## Sb<sub>2</sub>Se<sub>2</sub>S (R3m, no. 160)
r²SCAN+rVV10 results
cell volume (hexagonal axes, 15 atoms): 393.3 Å³
volume per atom: 26.22 Å³

## T′-phase La<sub>2</sub>CuO<sub>4</sub>
GGA-PBEsol results
cell volume: 196.1 Å³
number of atoms in the cell: 14

## KTh<sub>2</sub>Ga<sub>2</sub>Ge<sub>2</sub>N<sub>2</sub> (P-3m1, no. 164)
r²SCAN+rVV10 results
cell volume: 410.8 Å³
number of formula units Z: 2

## PtSbSe (P3m1, no. 156)
r²SCAN results
cell volume (3 atoms): 66.20 Å³
volume per atom: 22.07 Å³

## yttrium aluminum nitride YAl<sub>4</sub>N<sub>5</sub> (R-3m, no. 166)
PET-OMat-S (machine-learned potential) results
cell volume (hexagonal axes): 289.1 Å³
number of formula units Z: 3

## antifluorite Li<sub>2</sub>Te
GGA-PBE results
cell volume (Z = 4): 276.9 Å³

## Sr2Ca2AsPBr2 (I4/mmm)
GGA-PBEsol results
cell volume: 445.6 Å³
number of atoms in the cell: 16

## double perovskite MgGd<sub>2</sub>IrO<sub>6</sub>
PBE+U results
cell volume: 240.8 Å³
number of atoms in the cell: 20
volume per atom: 12.04 Å³

## Ca<sub>4</sub>AsBiO (I4mm, no. 107)
AM05 results
cell volume (Z = 2): 343.0 Å³

## Hf<sub>2</sub>CP (P6<sub>3</sub>/mmc, no. 194)
LDA results
cell volume (8 atoms): 116.3 Å³

## indium germanide In<sub>5</sub>Ge (Cmmm, no. 65)
GGA-PBEsol results
cell volume: 292.0 Å³
number of formula units Z: 2

## B2 TiZn (Pm-3m)
GGA-PBE results
cell volume: 30.99 Å³
number of formula units Z: 1

## fcc Li
GGA-PBEsol results
cell volume (4 atoms): 80.74 Å³

## La<sub>2</sub>Ba<sub>2</sub>S<sub>3</sub>OCl<sub>2</sub> (Pm, no. 6)
r²SCAN results
cell volume: 334.5 Å³
number of formula units Z: 1

## eta-Fe<sub>2</sub>C
HSEsol results
remark: doubtful
cell volume: 56.17 Å³
number of formula units Z: 2
volume per atom: 9.362 Å³

## Co4Pt5 (I4/mmm)
r²SCAN results
cell volume: 245.2 Å³
number of formula units Z: 2
volume per atom: 13.62 Å³